With r2SCAN+rVV10, we obtain for the rhombohedral HgIn(11-20)/cubic SrSe(100) interface (remark: this method failed a lab check: work of separation) a work per unit area to separate the interface into two free surfaces of 0.59 J m⁻².

Calculations on the cubic AlP(100)/orthorhombic SrBi2Ta2O9(100) interface with r2SCAN+rVV10 yield a work per unit area to separate the interface into two free surfaces of 2.95 J m⁻², a shortest nearest-neighbour distance across the interface of 1.75 angstrom and an interface dipole barrier of 0.86 eV.

With r2SCAN+rVV10, we obtain for the cubic MgO(100)/cubic CdTe(110) interface, lattice match 2 a work per unit area to separate the interface into two free surfaces of 0.232 J m⁻², a shortest nearest-neighbour distance across the interface of 3.18 angstrom and an interface dipole barrier of -0.219 eV.

Calculations on the trigonal Mg4Ta2O9(0001)/hexagonal WSe2(0001) interface with r2SCAN+rVV10 yield a work per unit area to separate the interface into two free surfaces of 0.430 J m⁻², a shortest nearest-neighbour distance across the interface of 2.82 angstrom and an interface dipole barrier of 0.00362 eV.

Calculations on Mg(0001) on NbB(010) (CrB structure) with r2SCAN+rVV10 yield a reversible work per unit area to separate the interface into two free surfaces of 2.67 J m⁻², an adhesion energy Wad (capped at twice the metal's surface energy) of 1.33 J m⁻², a contact angle of 0 ° and an interfacial distance of 2.09 angstrom.

Calculations on the cubic K2Se(110)/cubic Si(110) interface with r2SCAN+rVV10 yield a work per unit area to separate the interface into two free surfaces of 0.801 J m⁻², a shortest nearest-neighbour distance across the interface of 2.34 angstrom and an interface dipole barrier of -2.87 eV.

With r2SCAN+rVV10, we obtain for Im-3m W(110) on C2/c Pd5B2(11-1) a work per unit area to separate the interface into two free surfaces of 4.24 J m⁻², a shortest nearest-neighbour distance across the interface of 2.25 angstrom and a ΔΦ (W relative to Pd5B2) of 0.164 eV.

Calculations on the rhombohedral InSe(0001)/orthorhombic V2MoO8(010) interface with r2SCAN+rVV10 yield a work per unit area to separate the interface into two free surfaces of 0.35 J m⁻², a shortest nearest-neighbour distance across the interface of 3.01 angstrom and an interface dipole barrier of -0.87 eV.

Calculations on the trigonal MgO2H2(0001)/cubic KBr(110) interface with r2SCAN+rVV10 yield a work per unit area to separate the interface into two free surfaces of 0.364 J m⁻², a shortest nearest-neighbour distance across the interface of 2.36 angstrom and an interface dipole barrier of -1.15 eV.

With r2SCAN+rVV10, we obtain for the hexagonal CdBr2(0001) [4H polytype]/tetragonal AgInS2(101) interface a work per unit area to separate the interface into two free surfaces of 0.19 J m⁻², a shortest nearest-neighbour distance across the interface of 3.36 angstrom and an interface dipole barrier of -0.17 eV.

With r2SCAN+rVV10, we obtain for the cubic SmRh(111)/cubic Li2Se(111) interface (remark: this method failed a lab check: work of separation) a work per unit area to separate the interface into two free surfaces of 0.96 J m⁻².

With r2SCAN+rVV10, we obtain for Pnma Cr3C(010) on P63/mmc InSe(0001) (remark: this method failed a lab check: work of separation) a work per unit area to separate the interface into two free surfaces of 2.18 J m⁻².

Calculations on the tetragonal ZrO2(101)/cubic SrF2(111) interface with r2SCAN+rVV10 yield a work per unit area to separate the interface into two free surfaces of 0.847 J m⁻², a shortest nearest-neighbour distance across the interface of 2.10 angstrom and an interface dipole barrier of 1.47 eV.

With r2SCAN+rVV10, we obtain for the cubic HfN(100)/hexagonal AuSn(10-11) interface a work per unit area to separate the interface into two free surfaces of 2.25 J m⁻², a shortest nearest-neighbour distance across the interface of 2.44 angstrom and a ΔΦ (HfN relative to AuSn) of -2.30 eV.

Calculations on the tetragonal BaZrN2(001)/hexagonal SrIn2P2(0001) interface with r2SCAN+rVV10 yield a work per unit area to separate the interface into two free surfaces of 0.65 J m⁻², a shortest nearest-neighbour distance across the interface of 2.17 angstrom and an interface dipole barrier of -2.14 eV.

Calculations on the hexagonal TaSi2(0001)/cubic NbIr3(111) interface with r2SCAN+rVV10 yield a work per unit area to separate the interface into two free surfaces of 5.36 J m⁻², a shortest nearest-neighbour distance across the interface of 2.47 angstrom and a ΔΦ (TaSi2 relative to NbIr3) of -1.10 eV.

With r2SCAN+rVV10, we obtain for the tetragonal CuAlS2(103)/hexagonal Na3Sb(10-10) interface a work per unit area to separate the interface into two free surfaces of 0.85 J m⁻², a shortest nearest-neighbour distance across the interface of 2.66 angstrom and an interface dipole barrier of 2.37 eV.

Calculations on R-3m YOF(0001) on R-3m Bi2Te3(0001) with r2SCAN+rVV10 yield a work per unit area to separate the interface into two free surfaces of 0.23 J m⁻², a shortest nearest-neighbour distance across the interface of 3.16 angstrom and an interface dipole barrier of -0.06 eV.

With r2SCAN+rVV10, we obtain for I4/mmm Bi2O2Se(112) on Pc Ag2ZnSiO4(010) a work per unit area to separate the interface into two free surfaces of 1.26 J m⁻² and a shortest nearest-neighbour distance across the interface of 2.24 angstrom.

Calculations on P42/mnm TiO2(100) on P-4m2 AlInP2(001) [zincblende (100)] with r2SCAN+rVV10 yield a work per unit area to separate the interface into two free surfaces of 0.41 J m⁻², a shortest nearest-neighbour distance across the interface of 2.17 angstrom and an interface dipole barrier of 0.97 eV.

Calculations on the cubic CoSi2(110)/orthorhombic Ca2Ga2O5(010) interface with r2SCAN+rVV10 (remark: this method failed a lab check: work of separation) yield a work per unit area to separate the interface into two free surfaces of 1.91 J m⁻².

With r2SCAN+rVV10, we obtain for the tetragonal InGaP2(100) [zincblende (110)]/tetragonal AlGaAs2(112) [zincblende (110)] interface, lattice match 4 a reversible work per unit area to separate the interface into two free surfaces of 1.92 J m⁻², a smallest atom-to-atom distance between the two slabs of 2.35 angstrom and an interface dipole potential step of 0.17 eV.

With r2SCAN+rVV10, we obtain for the tetragonal AgAlTe2(110)/monoclinic As2Se3(010) interface a work per unit area to separate the interface into two free surfaces of 0.28 J m⁻², a shortest nearest-neighbour distance across the interface of 2.46 angstrom and an interface dipole barrier of 0.55 eV.

Calculations on the orthorhombic Y3Ge5(011)/tetragonal MgGeAs2(100) interface with r2SCAN+rVV10 (remark: this method failed a lab check: work of separation) yield a work per unit area to separate the interface into two free surfaces of 1.58 J m⁻².

With r2SCAN+rVV10, we obtain for the cubic SrF2(110)/cubic CaS(100) interface a work per unit area to separate the interface into two free surfaces of 0.859 J m⁻², a shortest nearest-neighbour distance across the interface of 2.43 angstrom and an interface dipole barrier of -1.87 eV.

With r2SCAN+rVV10, we obtain for Fd-3m YPt2(111) on R-3m KNdTe2(0001) (remark: this method failed a lab check: work of separation) a work per unit area to separate the interface into two free surfaces of 0.83 J m⁻².

Calculations on Pm-3m TiTc(100) on Fm-3m Cu(111), fit 3 with r2SCAN+rVV10 yield a work per unit area to separate the interface into two free surfaces of 3.78 J m⁻², a shortest nearest-neighbour distance across the interface of 2.54 angstrom and a ΔΦ (TiTc relative to Cu) of -0.609 eV.

With r2SCAN+rVV10, we obtain for the rhombohedral PtCoO2(0001)/cubic Cu(111) interface a work per unit area to separate the interface into two free surfaces of 4.94 J m⁻², a shortest nearest-neighbour distance across the interface of 2.39 angstrom and a ΔΦ (PtCoO2 relative to Cu) of 0.210 eV.

Calculations on the tetragonal AgAlTe2(101)/tetragonal InGaSb2(100) [zincblende (110)] interface with r2SCAN+rVV10 yield a work per unit area to separate the interface into two free surfaces of 0.52 J m⁻², a shortest nearest-neighbour distance across the interface of 2.70 angstrom and an interface dipole barrier of 0.30 eV.

With r2SCAN+rVV10, we obtain for F-43m AlAs(110) on P63/mmc K3P(10-10) a work per unit area to separate the interface into two free surfaces of 0.484 J m⁻², a shortest nearest-neighbour distance across the interface of 2.46 angstrom and an interface dipole barrier of 2.46 eV.

With r2SCAN+rVV10, we obtain for the cubic TmTl(111)/monoclinic Ag2SiS3(10-1) interface (remark: this method failed a lab check: work of separation) a work per unit area to separate the interface into two free surfaces of 1.43 J m⁻².

Calculations on Pmmn Cu3Al(021) on Fm-3m ThGe(100) with r2SCAN+rVV10 yield a work per unit area to separate the interface into two free surfaces of 2.40 J m⁻², a shortest nearest-neighbour distance across the interface of 2.36 angstrom and a ΔΦ (Cu3Al relative to ThGe) of 1.01 eV.